formula & symmetry & functional & computed least direct gap by G0W0 with spin-orbit coupling [eV] & computed excess of the least direct gap over the band gap by G0W0 with spin-orbit coupling [eV] \\
\hline
CdMgCa$_2$As$_2$Te & R3m, No. 160 & G₀W₀@r²SCAN (with r²SCAN's spin-orbit coupling added) & 1.87 & 0.00 \\
CdSiP2 & I-42d & G₀W₀@r²SCAN (with r²SCAN's spin-orbit coupling added) & 2.12 & 0.00 \\
CdAg$_2$SiS$_4$ & Pmn2$_1$, No. 31 & G₀W₀@r²SCAN (with r²SCAN's spin-orbit coupling added) & 2.39 & 0.00 \\
Mg$_2$Ge$_2$SbP$_3$ & C2, No. 5 & G₀W₀@r²SCAN (with r²SCAN's spin-orbit coupling added) & 1.76 & 0.00 \\